CeMg2Si2-type Pd2BaAs2 by r2SCAN meta-GGA => percent change of axes for 1 percent of volume (a) 0.24, percent change of axes for 1 percent of volume (c) 0.51
TaGa3Ca3Si2O14 [P321, no. 150] by r2SCAN meta-GGA => percent change of axes for 1 percent of volume (a) 0.40, percent change of axes for 1 percent of volume (c) 0.20
Ca2Sb [I4/mmm] by r²SCAN+rVV10 => percent change of axes for 1 percent of volume (a) 0.38, percent change of axes for 1 percent of volume (c) 0.24
intermetallic Ca2MgPd2 [Immm, no. 71] by r2SCAN meta-GGA => percent change of axes for 1 percent of volume (a) 0.23, percent change of axes for 1 percent of volume (b) 0.30, percent change of axes for 1 percent of volume (c) 0.46
ScSnTaO6 [P42nm] by r2SCAN meta-GGA => percent change of axes for 1 percent of volume (a) 0.39, percent change of axes for 1 percent of volume (c) 0.21
BaZnSe2O6 [P2_1/c, no. 14] by r2SCAN meta-GGA => percent change of axes for 1 percent of volume (a) 0.16, percent change of axes for 1 percent of volume (b) 0.56, percent change of axes for 1 percent of volume (c) 0.17
ZnAlAsS [R3m] by r2SCAN meta-GGA => percent change of axes for 1 percent of volume (a) 0.34, percent change of axes for 1 percent of volume (c) 0.32
silver selenide (AgSe2) [Pnnm, no. 58] by r2SCAN meta-GGA => percent change of axes for 1 percent of volume (a) 0.20, percent change of axes for 1 percent of volume (b) 0.30, percent change of axes for 1 percent of volume (c) 0.50
SbAsS3 [Pnma] by r²SCAN+rVV10 => percent change of axes for 1 percent of volume (a) 0.26, percent change of axes for 1 percent of volume (b) 0.07, percent change of axes for 1 percent of volume (c) 0.67
ordered Cd0.5Zn0.5Se [I-42d, no. 122] by r²SCAN+rVV10 => percent change of axes for 1 percent of volume (a) 0.32, percent change of axes for 1 percent of volume (c) 0.37
Ba2CuSi2O7 [P-421m] by r2SCAN meta-GGA => percent change of axes for 1 percent of volume (a) 0.25, percent change of axes for 1 percent of volume (c) 0.50